formula  symmetry  functional  result
AsO2  Pnma  r²SCAN+rVV10  average As vibrational frequency ωav 270 cm⁻¹; average O vibrational frequency ωav 466 cm⁻¹
Mn₂GaCr₃Se₈  R3̄m, #166  r2SCAN  average Mn vibrational frequency ωav 167 cm⁻¹; average Ga vibrational frequency ωav 138 cm⁻¹; average Cr vibrational frequency ωav 223 cm⁻¹; average Se vibrational frequency ωav 154 cm⁻¹
Rb₃PbCl₅  Pnma, #62  r²SCAN+rVV10  average Rb vibrational frequency ωav 77 cm⁻¹; average Pb vibrational frequency ωav 64 cm⁻¹; average Cl vibrational frequency ωav 130 cm⁻¹
Ba₂CoNbO₆  I4/mmm, #139  r²SCAN+U  average Ba vibrational frequency ωav 113 cm⁻¹; average Co vibrational frequency ωav 217 cm⁻¹; average Nb vibrational frequency ωav 242 cm⁻¹; average O vibrational frequency ωav 382 cm⁻¹
o-yttrium manganate  -  r²SCAN+U  average Y vibrational frequency ωav 180 cm⁻¹; average Mn vibrational frequency ωav 289 cm⁻¹; average O vibrational frequency ωav 414 cm⁻¹
V₃B₂  P4/mbm, #127  r2SCAN  average V vibrational frequency ωav 306 cm⁻¹; average B vibrational frequency ωav 593 cm⁻¹
V₃SiC  Cmcm, #63  r2SCAN  average V vibrational frequency ωav 264 cm⁻¹; average Si vibrational frequency ωav 359 cm⁻¹; average C vibrational frequency ωav 624 cm⁻¹
NiAlCr₄S₈  F4̄3m, #216  r2SCAN  average Ni vibrational frequency ωav 168 cm⁻¹; average Al vibrational frequency ωav 317 cm⁻¹; average Cr vibrational frequency ωav 232 cm⁻¹; average S vibrational frequency ωav 282 cm⁻¹
dihafnium silicide  I4/mcm, #140  r2SCAN  average Hf vibrational frequency ωav 127 cm⁻¹; average Si vibrational frequency ωav 322 cm⁻¹
PbSnTe₂  R3̄m, #166  r²SCAN+rVV10  average Pb vibrational frequency ωav 53 cm⁻¹; average Sn vibrational frequency ωav 71 cm⁻¹; average Te vibrational frequency ωav 84 cm⁻¹
gadolinium bromide tungstate  P1̄, #2  r2SCAN  average Gd vibrational frequency ωav 124 cm⁻¹; average W vibrational frequency ωav 200 cm⁻¹; average O vibrational frequency ωav 447 cm⁻¹; average Br vibrational frequency ωav 98 cm⁻¹
lithium copper vanadate  Imma, #74  r2SCAN  average Li vibrational frequency ωav 315 cm⁻¹; average Cu vibrational frequency ωav 203 cm⁻¹; average V vibrational frequency ωav 399 cm⁻¹; average O vibrational frequency ωav 437 cm⁻¹
BaLaCuSe₃  Pnma, #62  r²SCAN+rVV10  average Ba vibrational frequency ωav 85 cm⁻¹; average La vibrational frequency ωav 114 cm⁻¹; average Cu vibrational frequency ωav 105 cm⁻¹; average Se vibrational frequency ωav 135 cm⁻¹
hafnium oxysulfide  P2₁3, #198  r2SCAN  average Hf vibrational frequency ωav 146 cm⁻¹; average O vibrational frequency ωav 457 cm⁻¹; average S vibrational frequency ωav 281 cm⁻¹
LaCr₄Al₈  I4/mmm, #139  r2SCAN  average La vibrational frequency ωav 119 cm⁻¹; average Cr vibrational frequency ωav 206 cm⁻¹; average Al vibrational frequency ωav 252 cm⁻¹
NdZnPO  R3̄m, #166  r2SCAN  average Nd vibrational frequency ωav 136 cm⁻¹; average Zn vibrational frequency ωav 140 cm⁻¹; average P vibrational frequency ωav 275 cm⁻¹; average O vibrational frequency ωav 380 cm⁻¹
Mg2C  Fm-3m  r2SCAN  average Mg vibrational frequency ωav 293 cm⁻¹; average C vibrational frequency ωav 447 cm⁻¹
BaCr₂(P₂O₇)₂  P1̄, #2  r²SCAN+U  average Ba vibrational frequency ωav 90 cm⁻¹; average Cr vibrational frequency ωav 324 cm⁻¹; average P vibrational frequency ωav 647 cm⁻¹; average O vibrational frequency ωav 534 cm⁻¹
half-Heusler GdPdBi  -  r²SCAN+rVV10  average phonon frequency ⟨ω⟩ 106 cm⁻¹; ΘD from the first moment of the phonon DOS 203 K; largest phonon band gap 0 cm⁻¹; ZPE 19.6 meV per atom; specific heat cv at 298 K 0.155 J/g·K
VP₂O₇  C2/c, #15  r²SCAN+U  average V vibrational frequency ωav 345 cm⁻¹; average P vibrational frequency ωav 649 cm⁻¹; average O vibrational frequency ωav 530 cm⁻¹
LaPdGa₆  P4/mmm, #123  r2SCAN  average La vibrational frequency ωav 91 cm⁻¹; average Pd vibrational frequency ωav 135 cm⁻¹; average Ga vibrational frequency ωav 147 cm⁻¹
NaH  Fm-3m  r2SCAN  average Na vibrational frequency ωav 159 cm⁻¹; average H vibrational frequency ωav 734 cm⁻¹
iron monoaluminide  P4/mmm, #123  r2SCAN  average Fe vibrational frequency ωav 196 cm⁻¹; average Al vibrational frequency ωav 294 cm⁻¹
ZnNiFe₄O₈  R3m, #160  r²SCAN+U  average Zn vibrational frequency ωav 184 cm⁻¹; average Ni vibrational frequency ωav 202 cm⁻¹; average Fe vibrational frequency ωav 249 cm⁻¹; average O vibrational frequency ωav 441 cm⁻¹
Ca₆P₃N  R3̄, #148  r²SCAN+rVV10  average Ca vibrational frequency ωav 184 cm⁻¹; average P vibrational frequency ωav 226 cm⁻¹; average N vibrational frequency ωav 347 cm⁻¹
Mg3N2  R-3c  r2SCAN  average Mg vibrational frequency ωav 324 cm⁻¹; average N vibrational frequency ωav 476 cm⁻¹
Rb2Mn3S4  Ibam  r²SCAN+rVV10  average Rb vibrational frequency ωav 74 cm⁻¹; average Mn vibrational frequency ωav 177 cm⁻¹; average S vibrational frequency ωav 227 cm⁻¹
silver(II) pyrosulfate  P1̄, #2  r2SCAN  average Ag vibrational frequency ωav 133 cm⁻¹; average S vibrational frequency ωav 644 cm⁻¹; average O vibrational frequency ωav 500 cm⁻¹
Bi₂SeS₂  R3̄m, #166  r²SCAN+rVV10  average Bi vibrational frequency ωav 74 cm⁻¹; average Se vibrational frequency ωav 116 cm⁻¹; average S vibrational frequency ωav 196 cm⁻¹
MnGa₂WO₈  Cmmm, #65  r²SCAN+U  average Mn vibrational frequency ωav 328 cm⁻¹; average Ga vibrational frequency ωav 223 cm⁻¹; average W vibrational frequency ωav 182 cm⁻¹; average O vibrational frequency ωav 480 cm⁻¹
MnPd₄  I4/m, #87  r2SCAN  average Mn vibrational frequency ωav 164 cm⁻¹; average Pd vibrational frequency ωav 139 cm⁻¹
Mo₅Ge₃  I4/mcm, #140  r2SCAN  average Mo vibrational frequency ωav 174 cm⁻¹; average Ge vibrational frequency ωav 203 cm⁻¹